Simulation summary

Within MACE-MPA-0 (machine-learned potential), CaCuAl6 (P4/mmm, #123) is found to have a unit cell volume (8 atoms) of 151.5 Å³.